First-principles data

Calculations on Pr12Re5C15 [#189] with r²SCAN yield an absorption cross section per unit volume of a small sphere in water from 400 to 700 nm of 12 μm²/μm³ and an absorption cross section per unit volume of a small sphere in water from 700 to 1350 nm of 3.6 μm²/μm³.
Calculations on Ge3Si [#25] with r2SCAN+D3(BJ) yield a V/N of 21.8 Å^3/atom.
Calculations on Zn7P10 [#43] with r²SCAN (remark: signs depend on the cell's orientation) yield a SHG coefficient d33 of 8.81 pm/V, a SHG coefficient d32 of -4.27 pm/V and a SHG coefficient d31 of 3.97 pm/V.
Calculations on B4AsP3 [#8] with r²SCAN yield a mean high-frequency relative permittivity of 8.817 and a static refractive index n(0) averaged over directions of 2.969.
Calculations on NiTa2O6 [P42/mnm] (on the r2SCAN+U structure) with HSE06 yield a calculated VBM–CBM gap of 4.42 eV.
With r2SCAN with HSE06 band edges, we obtain for Cd on the Ga site in AgCd2GaS4 [#31] (Δμ at the growth limit of lowest defect ΔH_f) a ΔE_f(q = +1) with the Fermi energy at the VBM of 1.63 eV, a ΔE_f(q = 0) with the Fermi energy at the VBM of 1.11 eV and a ΔE_f(q = -1) with the Fermi energy at the VBM of 1.79 eV.
Calculations on CrNi9Sb2 [#123] with r²SCAN yield a DOS at the Fermi level (SOC included) of 0.73 per eV per atom.
With r²SCAN, we obtain for Rh4Ge3P [#6] a single-crystal elastic constant C11 of 348 GPa, a single-crystal elastic constant C12 of 119 GPa, a single-crystal elastic constant C13 of 123 GPa, a single-crystal elastic constant C22 of 226 GPa, a single-crystal elastic constant C23 of 150 GPa and a single-crystal elastic constant C33 of 281 GPa.